## α-MgH2 (P42/mnm)
DFT (PBE) results
cell volume V: 61.13 Å³
number of formula units Z: 2